Calculated properties

When an O vacancy (VO) in C16H10Cl4O6Zn (P-1) (2i site at (0.17, 0.54, 0.57), in equilibrium with the host's decomposition products) is calculated with r²SCAN+rVV10 with HSE06 band edges (remark: Its formation energy is below zero at every Fermi level, so either the crystal takes up this defect in bulk, or a competing phase that would limit it isn't listed), the defect formation energy with EF halfway between the VBM and CBM is -0.32 eV.
We ran DFT-r2SCAN on Y2Zr3Si4 (P21/c) and found that its Fermi-level density of states is 0.61 per eV per atom.
When YNiZn (Pnma) is calculated with DFT-r2SCAN, the unscreened free-electron (Drude) plasma energy is 3.88 eV, the lowest bare plasma energy over all polarisations is 2.52 eV, the lowest volume plasmon energy Ep is 13.78 eV, the −ε′/ε″ (633 nm) is 0.20, the fraction of incident sunlight absorbed by an opaque specimen is 37 % and the luminous transmittance of a 10 nm thick film is 23 %.
We ran DFT-r2SCAN on TaRe (Pm-3m) and found that its formation energy is -0.51 eV per atom.
We ran DFT-r2SCAN on Ta2CoAu (P4mm) and found that its modulus of the Co atomic spin moment with SO coupling is 1.04 Bohr magnetons.
When K2SrI2Cl2 (I4/mmm) is calculated with r²SCAN+rVV10, the ab-plane hole mass is 3.6 m₀ and the hole effective mass along [001] is 4.1 m₀.
We ran PET-OMat-S (machine-learned potential) on LiCuAg3Zn4 (Imm2) (+1.5% (010) biaxial strain) and found that its cell volume per atom is 15.6 Å³ per atom.
When ReGaGe (P4/nmm) is calculated with DFT-r2SCAN, the net spin moment is 0.00 μB/atom.